Simulation summary

tetragonal CaPd2SiAs [I4mm] / r²SCAN / Fermi-level DOS projected onto Ca 3d orbitals (per eV per Ca atom): 0.29 / Fermi-level DOS projected onto Pd 4d orbitals (per eV per Pd atom): 0.37 / Fermi-level DOS projected onto Si 3p orbitals (per eV per Si atom): 0.47 / Fermi-level DOS projected onto As 4s orbitals (per eV per As atom): 0.046 / Fermi-level DOS projected onto As 4p orbitals (per eV per As atom): 0.32